orthorhombic TaRuNiCu [#47]
functional: DFT-LDA
density of states within about 0.2 eV of the Fermi level: 0.230 states/eV per atom
mean Fermi velocity: 3.700 10⁵ m/s

RuRh2Zn [P4/mmm]
functional: mBEEF
density of states within about 0.2 eV of the Fermi level: 0.617 states/eV per atom
mean Fermi velocity: 4.811 10⁵ m/s

tetragonal RhNiCu<sub>4</sub>(110) slab [#123], d<sub>slab</sub> = 7.3 Å
functional: mBEEF
remark: doubtful
density of states within about 0.2 eV of the Fermi level: 0.921 states/eV per atom

trigonal SrLa<sub>2</sub>(10-10) slab [#164], d<sub>slab</sub> = 9.8 Å
functional: GGA-PBEsol
remark: doubtful
density of states within about 0.2 eV of the Fermi level: 1.607 states/eV per atom